{"formula": "tetragonal GaNi2OF5", "sg": "I4_1md, no. 109", "case": "element: Ni", "xc": "r2SCAN+U+V", "average linear-response Hubbard U (r2SCAN) [eV]": 6.52, "average intersite interaction V with the ligands from r2SCAN linear-response theory [eV]": 0.97}